Computed values

Compound, Symmetry, Method, Result
CeBi3S6, P21/m, r2SCAN+rVV10, mean Ce Bader volume 19.9 Å³; mean Bi Bader volume 22.6 Å³; mean S Bader volume 28.3 Å³
V5Au, Cmmm, r2SCAN meta-GGA, mean V Bader volume 12.5 Å³; mean Au Bader volume 21.9 Å³
Mg2In2Bi, P4/mbm, r2SCAN+rVV10, mean Mg Bader volume 8.5 Å³; mean In Bader volume 35.3 Å³; mean Bi Bader volume 36.7 Å³
Co3Ir5, C2/c, r2SCAN meta-GGA, mean Co Bader volume 9.7 Å³; mean Ir Bader volume 15.2 Å³